First-principles data

Formula  Space group  Theory  Signed distance to the hull of all other phases (positive above) [meV atom⁻¹]
CaB2H8  Pmna  DFT (r2SCAN)  240
MnFeGaO4  Imma  r²SCAN+U  47